PET-MAD-S 1.6 (machine-learned potential) gives cubic perovskite CaMoO3 [Pm-3m, #221] a volume of the conventional unit cell (Z = 1) of 60.57 Å³.
r2SCAN+rVV10 predicts that tetragonal AsCuGa2Te2 [I-4m2, #119] has a volume of the conventional unit cell (Z = 2) of 304.4 Å³.
HSE predicts that Al13C2 [R-3m] has a volume of the conventional unit cell (hexagonal axes) of 928.1 Å³ and a number of formula units Z of 3.
r²SCAN gives tetragonal NaO2Tl [I41/amd, #141] a volume of the conventional unit cell (Z = 4) of 214.8 Å³.
LDA gives SrTeH6 [C2/m] a volume of the conventional unit cell (Z = 2) of 323.1 Å³ and a volume per atom of 20.19 Å³.
GGA-PBEsol predicts that tetragonal BiTeTh [P4/nmm, #129] has a volume of the conventional unit cell (Z = 2) of 180.9 Å³.
r²SCAN gives Ta2BS [P63/mmc] a volume of the conventional unit cell (8 atoms) of 112.2 Å³.
r2SCAN+SOC predicts that SrAl2C2 [P-3m1] has a volume of the conventional unit cell (Z = 1) of 70.60 Å³ and a volume per atom of 14.12 Å³.
PET-OMat-S (machine-learned potential) gives tetragonal Te4Zr5 [I4/m, #87] a volume of the conventional unit cell (Z = 2) of 457.2 Å³.
SevenNet-0 (machine-learned potential) gives orthorhombic AgSScSe2Sr [Cmcm, #63] a volume of the conventional unit cell of 557.6 Å³ and a number of formula units Z of 4.
r2SCAN+D3(BJ) gives monoclinic S4SnTe [P2/m, #10] a volume of the conventional unit cell of 143.3 Å³, a number of formula units Z of 1 and a volume per atom of 23.88 Å³.
GGA-PBEsol predicts that monoclinic AlGa4P4Sb [Cm, #8] has a volume of the conventional unit cell of 433.0 Å³, a number of atoms in the cell of 20 and a volume per atom of 21.65 Å³.
r²SCAN gives Cs2AgAuBr2Cl4 [Fmmm] a volume of the conventional unit cell (Z = 4) of 1251 Å³ and a volume per atom of 31.28 Å³.
HSE gives monoclinic AlGaN4Sc2 [Cm, #8] a volume of the conventional unit cell of 161.9 Å³, a number of formula units Z of 2 and a volume per atom of 10.12 Å³.
r²SCAN gives monoclinic Ca8InRh2 [C2, #5] a volume of the conventional unit cell (Z = 2) of 702.9 Å³ and a volume per atom of 31.95 Å³.
r²SCAN predicts that CoIn2Cu [P4/mmm] (remark: not the ground state) has a volume of the conventional unit cell of 63.39 Å³ and a number of formula units Z of 1.
r2SCAN+rVV10 predicts that hexagonal HLiPt [P-6m2, #187] has a volume of the conventional unit cell of 32.97 Å³ and a number of formula units Z of 1.
GGA-PBEsol predicts that ilmenite-type CuO3V [R-3, #148] has a volume of the conventional unit cell (hexagonal axes) of 292.1 Å³, a number of atoms in the cell of 30 and a volume per atom of 9.736 Å³.
GGA-PBEsol predicts that tetragonal BaBi2Pd2 [P4/mmm, #123] has a volume of the conventional unit cell of 133.1 Å³ and a number of formula units Z of 1.
r²SCAN predicts that YCo3H2 [R-3m] has a volume of the conventional unit cell (hexagonal axes, 54 atoms) of 580.5 Å³.
r²SCAN gives tetragonal Ba3N2OZn [P4/mmm, #123] a volume of the conventional unit cell of 154.6 Å³ and a number of atoms in the cell of 7.
MACE-MPA-0 (machine-learned potential) predicts that monoclinic Ge2HfO8Si [Pm, #6] has a volume of the conventional unit cell (Z = 1) of 119.4 Å³ and a volume per atom of 9.950 Å³.
r2SCAN+rVV10 gives inverse perovskite Ba3OSi a volume of the conventional unit cell of 607.6 Å³ and a number of formula units Z of 4.
PBE+U gives α-manganese molybdate a volume of the conventional unit cell of 724.8 Å³ and a number of formula units Z of 8.